DFT results

Compound, Symmetry, Method, Result
U2BN2, I4/mmm, r²SCAN, unit cell volume 125.3 Å³; number of atoms in the cell 10
Zn2LiNaRb2O4, "Cm, No. 8", PBEsol, volume of the unit cell 300.9 Å³; number of formula units Z 2
CoCuKBr5, "C2/c, No. 15", r2SCAN+U+rVV10, unit-cell volume (32 atoms) 913.3 Å³
Fe4Hf3As4, "Pm, No. 6", r²SCAN, unit-cell volume 181.3 Å³; number of formula units Z 1
InTlCaBr4, "Cm, No. 8", r²SCAN, cell volume V 495.0 Å³; number of atoms in the cell 14
Li2BaAs2, I4/mmm, PET-OMAD-S (machine-learned potential), cell volume 213.9 Å³; number of formula units Z 2; volume per atom 21.39 Å³
GaAlNAs, P3m1, PBEsol, cell volume 65.96 Å³; number of atoms in the cell 4
ZnCo3Nb8, "C222, No. 21", PBE, conventional cell volume (Z = 2) 385.4 Å³
Y4AsBi2Sb, "Cmmm, No. 65", LDA, unit cell volume 436.7 Å³; number of formula units Z 2; volume per atom 27.29 Å³
Sn2CGe, P63mc, PET-OMat-S (machine-learned potential), unit-cell volume (8 atoms) 182.3 Å³
Ga3Sc, "Fm-3m, No. 225", HISS, unit cell volume 294.3 Å³; number of atoms in the cell 16
Ba3Se2Po, "P-3m1, No. 164", HSE06, volume of the unit cell (Z = 1) 237.1 Å³; volume per atom 39.52 Å³
Th7N8, "Fm-3m, No. 225", r²SCAN, volume of the unit cell (Z = 4) 1096 Å³; volume per atom 18.26 Å³
SnTaTe4, "P2/m, No. 10", r2SCAN+rVV10, cell volume (Z = 1) 184.8 Å³
GaZn2Sc3, "P-3m1, No. 164", PET-OMat-S (machine-learned potential), unit-cell volume (Z = 1) 113.1 Å³
Zn2Mg6Te7Se, "Imm2, No. 44", PBEsol, unit cell volume 803.1 Å³; number of formula units Z 2